At the DFT-r2SCAN level, Al5NiORh3 (No. 119) shows a total magnetic moment of 0.00 μB per formula unit. At the DFT-r2SCAN level, Hg2Mg3Se5 (No. 44) shows a total magnetic moment of 0.00 μB per formula unit. At the DFT-PBE level, Mn4Se3S (R3m) shows a total magnetic moment of 10.0 μB per formula unit. At the r2SCAN+rVV10 level, 3R-zinc indium sulfide shows a total magnetic moment of 0.00 μB per formula unit. According to DFT-r2SCAN, Co2Fe5 (No. 12) has a total magnetic moment of 17.15 μB per formula unit. At the HSEsol level, Cr2PtSe2Te4 (No. 156) (remark: another spin order may be lower) shows a total magnetic moment of 5.35 μB per formula unit. According to r2SCAN+rVV10, As3CsNaRu3 (No. 99) has a total magnetic moment of 0.00 μB per formula unit. According to DFT-PBEsol, SrCo3Ga2 (P6/mmm) has a total magnetic moment of 2.32 μB per formula unit. At the r2SCAN+U level, Cs2CrTiCl6 (P21/c) (remark: the magnetic order is undecided) shows a total magnetic moment of 2.0 μB per formula unit. At the DFT-PBEsol level, O6PbRu2Sr (No. 44) (remark: another spin order may be lower) shows a total magnetic moment of 3.35 μB per formula unit. According to SCAN, AlB2-type CrB2 (P6/mmm) (remark: other calculations of this phase find no net moment) has a total magnetic moment of 2.05 μB per formula unit. At the DFT-PBEsol level, Fe3Al (Fm-3m) shows a total magnetic moment of 5.74 μB per formula unit. According to r2SCAN+rVV10, hexagonal bismuth phosphate (No. 152) has a total magnetic moment of 0.00 μB per formula unit. At the DFT-r2SCAN level, NdS6Y3 (No. 11) (remark: other calculations of this phase find no net moment) shows a total magnetic moment of 3.0 μB per formula unit. According to DFT-r2SCAN, Ni12P7Sc2 (No. 174) has a total magnetic moment of 0.00 μB per formula unit. According to DFT-r2SCAN, NaO4VZn (No. 63) has a total magnetic moment of 0.01 μB per formula unit. At the DFT-r2SCAN level, Ag2CuO4P (No. 1) shows a total magnetic moment of 0.00 μB per formula unit. According to r2SCAN+U+rVV10, Fe3O6V (No. 8) (remark: the magnetic order is undecided) has a total magnetic moment of 3.0 μB per formula unit. According to r2SCAN+rVV10, Gd2IrO5 (No. 14) (remark: the magnetic order is undecided) has a total magnetic moment of 1.00 μB per formula unit. According to DFT-r2SCAN, Ni2P2Tb (No. 139) (remark: 4f moments left out) has a total magnetic moment of 0.00 μB per formula unit. According to DFT-r2SCAN, Rh3In3Ge4 (Im-3m) has a total magnetic moment of 0.00 μB per formula unit. According to DFT-PBEsol, Al2CuMo (No. 123) has a total magnetic moment of 0.19 μB per formula unit. At the DFT-r2SCAN level, RuSi2Zr2 (No. 12) shows a total magnetic moment of 0.00 μB per formula unit. At the GAM level, CrFe2ZnN (P4/mmm) (remark: another spin order may be lower) shows a total magnetic moment of 7.92 μB per formula unit.